Pb2GeSiO8 (#156) | PBEsol | cell volume V (12 atoms): 295.3 Å³ | volume per atom: 24.61 Å³